Simulation summary

* half-Heusler GdPtBi: r²SCAN+rVV10 formation energy -1.11 eV/atom
* Ba5Hf5Ge2S19 [P21]: r²SCAN+rVV10 formation energy -1.80 eV/atom
* K2In2Al3F13 [P-1]: r²SCAN+rVV10 formation energy -3.36 eV/atom
* LiBi2OsO6 [P21/c]: r²SCAN formation energy -1.39 eV/atom
* Mg2PoTe [P3m1]: r²SCAN formation energy -0.92 eV/atom
* YTiSn [P4/nmm]: LDA formation energy -0.61 eV/atom
* Au2Tl2Br [I4/mmm]: r²SCAN+rVV10 formation energy -0.30 eV/atom
* Th2RhAu [P21/m]: r²SCAN formation energy -0.84 eV/atom
* CuAg3Br4 [Pm-3m]: r²SCAN+rVV10 (remark: doubtful: it includes the strain energy of another functional's geometry) formation energy -0.49 eV/atom
* scheelite lithium holmium tetrafluoride: r²SCAN formation energy -4.10 eV/atom
* ZnSbAs [Pna21]: r²SCAN+D4 formation energy -0.14 eV/atom
* RaSn2P2 [I41/amd]: r²SCAN formation energy -0.48 eV/atom
* Ra3Ba [Pm-3m]: PBEsol formation energy 0.01 eV/atom
* SrCu2As2 [I4/mmm]: r²SCAN formation energy -0.60 eV/atom
* TaWMo2P4 [P-6m2]: PBEsol formation energy -0.06 eV/atom
* Nb2SnB [P63/mmc]: r²SCAN formation energy -0.48 eV/atom